Calculated properties

| crystal | symmetry | functional | result |
|---|---|---|---|
| La2MgMnSe5 | #36 | r²SCAN | electron effective mass for density of states calculations 0.77 m₀; NC (300 K) 1.7e+19 per cm³; ΔE to next CB (same spin) 0.44 eV; hole effective mass 1.9 m₀; DOS effective mass m*_DOS (holes) 1.7 m₀; effective density of states for holes at room temperature 5.3e+19 per cm³ |
| Na2Ti4O9 | C2/m | r²SCAN | electron effective mass for density of states calculations 5.8 m₀; NC (300 K) 3.5e+20 per cm³; energy distance from the lowest conduction band to the next 0.11 eV; hole effective mass 29 m₀; DOS effective mass m*_DOS (holes) 23 m₀; effective density of states for holes at room temperature 2.9e+21 per cm³ |
| K4GeO4 | #2 | r²SCAN | electron effective mass for density of states calculations 0.46 m₀; NC (300 K) 7.9e+18 per cm³; energy distance from the lowest conduction band to the next 1.58 eV; hole effective mass 10 m₀; DOS effective mass m*_DOS (holes) 8.0 m₀; effective density of states for holes at room temperature 5.7e+20 per cm³ |
| CaRuF6 | #12 | r2SCAN+rVV10 | electron effective mass for density of states calculations 28 m₀; NC (300 K) 3.7e+21 per cm³; ΔE to next CB (same spin) 0.03 eV; hole effective mass 18 m₀; hole effective mass parallel to the layers 13 m₀; DOS effective mass m*_DOS (holes) 21 m₀ |
| Ba2LaSbO6 | #148 | r²SCAN | electron effective mass for density of states calculations 1.5 m₀; NC (300 K) 4.7e+19 per cm³; energy distance from the lowest conduction band to the next 0.54 eV; hole effective mass 4.6 m₀; DOS effective mass m*_DOS (holes) 13 m₀; effective density of states for holes at room temperature 1.1e+21 per cm³ |
| YbInBr3 | #63 | r2SCAN+rVV10 | electron effective mass for density of states calculations 0.41 m₀; NC (300 K) 6.7e+18 per cm³; energy distance from the lowest conduction band to the next 0.84 eV; energy separation between the two highest valence bands 0.00 eV |
| NaDyO2 | #141 | r²SCAN | electron effective mass for density of states calculations 0.42 m₀; NC (300 K) 6.9e+18 per cm³; energy distance from the lowest conduction band to the next 0.04 eV; hole effective mass 0.98 m₀; DOS effective mass m*_DOS (holes) 8.4 m₀; effective density of states for holes at room temperature 6.2e+20 per cm³ |
| HgSiPH | #156 | r2SCAN+rVV10 | electron effective mass for density of states calculations 0.64 m₀; NC (300 K) 1.3e+19 per cm³; energy distance from the lowest conduction band to the next 0.52 eV; hole effective mass 0.59 m₀; DOS effective mass m*_DOS (holes) 0.98 m₀; effective density of states for holes at room temperature 2.4e+19 per cm³ |